Formula  Symmetry  System  Functional  Donor ionisation energy (EC − ED) [eV]  Depth of the defect's deepest level from the nearer band edge [eV]
orthorhombic Sn3GeO8  Immm  Cl in an interstitial position  r2SCAN, against HSE06's band edges  0.85  0.85